How well do first-principles methods describe B27-TiB?

Density: calculated: DFT (PBEsol) 4.683 g/cm³; r2SCAN+rVV10 4.62 g/cm³; DFT (PBE) 4.572 g/cm³; DFT (r2SCAN) 4.6 g/cm³; DFT-LDA 4.797 g/cm³ | measured: 4.5 g/cm³; 4.52 g/cm³; 4.57 g/cm³; 4.56 g/cm³ (orthorhombic, theoretical (X-ray) density)
Young's modulus: calculated: PET-MAD-S 1.6 (machine-learned potential) 356 GPa; DFT (r2SCAN) 462 GPa; r2SCAN+rVV10 469 GPa; DFT (PBEsol) 459.4 GPa; PET-OMAD-S (machine-learned potential) 379 GPa; DFT (PBE) 437 GPa; hybrid DFT (HSE06) 496.1 GPa | measured: 467 GPa
Entropy at 300 K: calculated: DFT (r2SCAN) 27.48 J/(K mol TiB); DFT (PBEsol) 27.46 J/(K mol TiB); PET-OMAD-S (machine-learned potential) 28.08 J/(K mol TiB) | measured: 24.24 J/(mol K) (standard entropy, 298 K); 30 J/(mol K) (standard entropy, 298 K)
Resistivity at 300 K: calculated: DFT (r2SCAN) 15.96 μΩ cm; DFT (PBEsol) 15.22 μΩ cm | measured: 40 μΩ cm (293 K)
Cohesive energy: calculated: r2SCAN+rVV10 6.52 eV/atom; RPA, on the r2SCAN structure 5.93 eV/atom; DFT (r2SCAN) 6.33 eV/atom; DFT (PBE) 6.61 eV/atom | measured: 279 kcal/mol, or 6.05 eV per atom (298 K)
Thermal expansion at 300 K: calculated: DFT (PBEsol) 5.644 10⁻⁶/K; PET-OMAD-S (machine-learned potential) 6.48 10⁻⁶/K; DFT (r2SCAN) 5.781 10⁻⁶/K | measured: 8.6 10⁻⁶/K